Computed values

Q: What does r²SCAN give for intermetallic FePd4Au (Pmmm)?
A: The elastic constant (C44) is 75.7 GPa, the elastic constant (C55) is 23.7 GPa and the elastic constant (C66) is 81.7 GPa.

Task: estimate the r2SCAN+U result for lanthanum aluminum chromium oxide (La3Al2CrO9) (P-3m1).
Answer: elastic constant (C11) 390 GPa, elastic constant (C12) 121 GPa, elastic constant (C13) 115 GPa, elastic constant (C33) 398 GPa, elastic constant (C44) 130 GPa and elastic constant (C14) 8.1 GPa

Q: What does r2SCAN+rVV10 give for AgNb2Te4 (Pm)?
A: The elastic constant (C11) is 123 GPa, the elastic constant (C12) is 29.5 GPa, the elastic constant (C13) is 36.9 GPa, the elastic constant (C22) is 83.9 GPa, the elastic constant (C23) is 46.5 GPa and the elastic constant (C33) is 81.9 GPa.

Q: What does r2SCAN+rVV10 and r2SCAN give for lithium tartrate (C4H4Li2O6) (Cc)?
A: The elastic constant (C46) is 2.2 GPa.

Task: estimate the r²SCAN result for intermetallic ScZrGa6 (P4/mmm).
Answer: elastic constant (C11) 141 GPa, elastic constant (C12) 78.1 GPa, elastic constant (C13) 64.4 GPa, elastic constant (C33) 153 GPa, elastic constant (C44) 33.0 GPa and elastic constant (C66) 43.4 GPa

Task: estimate the r²SCAN result for ruthenium antimonide (RuSb) (Pnma).
Answer: elastic constant (C11) 274 GPa, elastic constant (C12) 159 GPa, elastic constant (C13) 118 GPa, elastic constant (C22) 176 GPa, elastic constant (C23) 124 GPa and elastic constant (C33) 207 GPa

Task: estimate the r²SCAN result for gadolinium yttrium oxide (Gd3Y13O24) (C2).
Answer: elastic constant (C44) 73.3 GPa, elastic constant (C55) 53.9 GPa, elastic constant (C66) 71.9 GPa, elastic constant (C15) 0.3 GPa, elastic constant (C25) 0.1 GPa and elastic constant (C35) 0.3 GPa

Task: estimate the r²SCAN result for Zr6P2N (C2/m).
Answer: elastic constant (C46) 10.7 GPa

Q: What does r2SCAN+rVV10 give for Sr3Mg2As4 (C2/m)?
A: The elastic constant (C11) is 101 GPa, the elastic constant (C12) is 22.9 GPa, the elastic constant (C13) is 20.0 GPa, the elastic constant (C22) is 92.8 GPa, the elastic constant (C23) is 36.6 GPa and the elastic constant (C33) is 86.7 GPa.

Q: What does r²SCAN give for nickel zinc boride (Ni3Zn2B) (C2/m)?
A: The elastic constant (C46) is 0.0 GPa.

Task: estimate the r2SCAN+U result for lithium iron fluoride (LiFeF4) (C2/c).
Answer: elastic constant (C44) 58.5 GPa, elastic constant (C55) 11.4 GPa, elastic constant (C66) 27.1 GPa, elastic constant (C15) 1.1 GPa, elastic constant (C25) -2.9 GPa and elastic constant (C35) -6.4 GPa

Q: What does r²SCAN give for intermetallic Pd2AuIn2 (Cmc21)?
A: The elastic constant (C11) is 182 GPa, the elastic constant (C12) is 93.3 GPa, the elastic constant (C13) is 122 GPa, the elastic constant (C22) is 154 GPa, the elastic constant (C23) is 87.2 GPa and the elastic constant (C33) is 150 GPa.

Task: estimate the r2SCAN+rVV10 result for C18H34CoN4O14 (P-1).
Answer: elastic constant (C45) -2.3 GPa, elastic constant (C46) 1.3 GPa and elastic constant (C56) -1.7 GPa

Q: What does r2SCAN+rVV10 give for La6SiAs2Se3 (C2/m)?
A: The elastic constant (C44) is 71.1 GPa, the elastic constant (C55) is 33.9 GPa, the elastic constant (C66) is 29.7 GPa, the elastic constant (C15) is 20.0 GPa, the elastic constant (C25) is -9.9 GPa and the elastic constant (C35) is -7.3 GPa.

Task: estimate the r²SCAN result for intermetallic Sr2PtGa2 (C2/m).
Answer: elastic constant (C46) 0.8 GPa

Q: What does r²SCAN give for Tb2OS2 (P21/c)?
A: The elastic constant (C46) is -1.1 GPa.

Q: What does r²SCAN give for GdRu2B2 (Fddd)?
A: The elastic constant (C11) is 259 GPa, the elastic constant (C12) is 153 GPa, the elastic constant (C13) is 174 GPa, the elastic constant (C22) is 328 GPa, the elastic constant (C23) is 103 GPa and the elastic constant (C33) is 259 GPa.

Task: estimate the r²SCAN result for NbWB (Cmcm).
Answer: elastic constant (C44) 164 GPa, elastic constant (C55) 207 GPa and elastic constant (C66) 178 GPa

Task: estimate the r²SCAN result for yttrium tantalum boride (YTaB4) (P6/mmm).
Answer: elastic constant (C11) 556 GPa, elastic constant (C12) 41.8 GPa, elastic constant (C13) 120 GPa, elastic constant (C33) 421 GPa and elastic constant (C44) 237 GPa

Q: What does r²SCAN give for hafnium oxide (Hf3O) (R-3c)?
A: The elastic constant (C11) is 258 GPa, the elastic constant (C12) is 116 GPa, the elastic constant (C13) is 99.8 GPa, the elastic constant (C33) is 277 GPa, the elastic constant (C44) is 101 GPa and the elastic constant (C14) is -12.7 GPa.

Q: What does r2SCAN+rVV10 give for C28H26Cu2N6S4 (P-1)?
A: The elastic constant (C45) is 2.9 GPa, the elastic constant (C46) is -0.6 GPa and the elastic constant (C56) is -1.1 GPa.

Q: What does r2SCAN+rVV10 give for barium tin arsenide (Ba14Sn3As12) (R3)?
A: The elastic constant (C15) is 0.7 GPa.

Task: estimate the r2SCAN+U result for Sr3LaMn2W2O12 (P1).
Answer: elastic constant (C24) 7.9 GPa, elastic constant (C25) -4.2 GPa, elastic constant (C26) 2.8 GPa, elastic constant (C34) 3.4 GPa, elastic constant (C35) 2.8 GPa and elastic constant (C36) -1.2 GPa

Task: estimate the r²SCAN result for NiGe2 (Pnnm).
Answer: elastic constant (C11) 256 GPa, elastic constant (C12) 92.3 GPa, elastic constant (C13) 71.1 GPa, elastic constant (C22) 197 GPa, elastic constant (C23) 82.9 GPa and elastic constant (C33) 152 GPa